When the point defect Vac$_\text{Ge}$ in calcium metagermanate perovskite (space group Pnma) is calculated with r2SCAN with HSE06 band edges, the transition level above valence band (-3/-4) is 2.05 eV and the transition level below conduction band (-3/-4) is 1.83 eV.

When orthorhombic Pt$_4$Rh$_3$ (space group Immm) is calculated with r2SCAN, the reflectance (450 nm) is 74 %, the reflectance (550 nm) is 77 %, the reflectance (633 nm) is 79 % and the reflectance (650 nm) is 79 %.

We ran HSE06 with spin–orbit coupling on orthorhombic Ca$_4$PNSe (space group Cmcm) and found that its undoped Seebeck coefficient (a, 900 K) is -251 μV/K, its undoped Seebeck coefficient (b, 900 K) is -27 μV/K and its undoped Seebeck coefficient (c, 900 K) is -237 μV/K.

We ran r2SCAN on Ba2Pt6ZnSi (space group R-3m) and found that its quadrupole coupling size (Zn) is 30.1 MHz, its highest NQR line (Zn) is 9.03 MHz, its field gradient Vzz (Si) is 4.78 ×10²¹ V/m² and its field gradient's asymmetry (Si) is 0.00.

When trigonal Cd$_2$AgK$_3$F$_9$ (space group P$\bar{3}$m1) is calculated with r2SCAN, the nearest neighbours (Cd–F) is 2.18 Å, the nearest neighbours (Ag–F) is 2.19 Å and the nearest neighbours (K–F) is 2.98 Å.

We ran LDA on tetragonal ordered Sn$_{0.125}$Ge$_{0.125}$Si$_{0.75}$ (space group P$\bar{4}$2m) ((001) in-plane biaxial strain of -2.4%) and found that its theoretical band gap is 0.00 eV.

We ran HSE06 on rhombohedral La$_6$SeBr$_8$ (space group R$\bar{3}$) and found that its theoretical band gap is 0.00 eV.

We ran r2SCAN on hexagonal Ru$_3$CaB$_2$ (space group P6/mmm) and found that its magnetic moment is 0.28 μB per atom.

When holes in Pb3Ti2O7 (space group I4/mmm) is calculated with r2SCAN with spin–orbit coupling, the highest power factor over relaxation time (300 K) is 11 ×10¹⁰ W/(m K² s) and the highest power factor over relaxation time (600 K) is 22 ×10¹⁰ W/(m K² s).

We ran r2SCAN on hexagonal Ga$_2$Pt$_4$ScY (space group P$\bar{6}$m2) (remark: metallic, and in good metals electrons carry most of the heat) and found that its bulk over shear modulus is 3.15, its longitudinal sound speed is 4.18 km/s, its transverse sound speed is 1.98 km/s, its mean sound speed is 2.22 km/s, its Debye temperature is 253 K and its minimum lattice thermal conductivity is 0.66 W/(m K).

When amorphous Si95Al5 oxynitride with 50% N is calculated with r2SCAN+rVV10 (remark: a learned potential made the glass), the mean Born charge (Al) is 2.83 e, the mean Born charge (N) is -2.22 e, the mean Born charge (O) is -1.87 e and the mean Born charge (Si) is 3.25 e.

We ran r2SCAN+rVV10 on monoclinic TaAmK$_5$P$_4$ (space group Cc) and found that its site moments (Am) is 6.49 μB and its site moments (Ta) is 0.05 μB.

When orthorhombic Al$_6$Ru (space group Cmcm) is calculated with r2SCAN, the permittivity at 633 nm (ε1) is 8.4 and the permittivity at 633 nm (ε2) is 35.

When P-4m2 Ga2AsP(100) [zincblende (110)] on I41/amd ThCl4(100) is calculated with r2SCAN+rVV10 with HSE06 band edges, the valence offset (film less substrate) is 3.01 eV and the conduction offset (film less substrate) is -0.30 eV.

When tetragonal SnRh$_2$Hf$_2$ (space group P4/mbm) is calculated with r2SCAN, the electrons per atom (filled shells, Hf 5d) is 2.9, the band centre from the Fermi level (filled shells, Hf 5d) is -2.86 eV, the electrons per atom (filled shells, Rh 4d) is 8.3, the band centre from the Fermi level (filled shells, Rh 4d) is -2.99 eV, the electrons per atom (filled shells, Sn 5s) is 1.3 and the band centre from the Fermi level (filled shells, Sn 5s) is -7.97 eV.

We ran HSE06 with spin–orbit coupling on holes in orthorhombic InAg$_2$F$_5$ (space group Cmcm) and found that its highest power factor over relaxation time (300 K) is 12 ×10¹⁰ W/(m K² s), its highest power factor over relaxation time (600 K) is 13 ×10¹⁰ W/(m K² s) and its highest power factor over relaxation time (900 K) is 13 ×10¹⁰ W/(m K² s).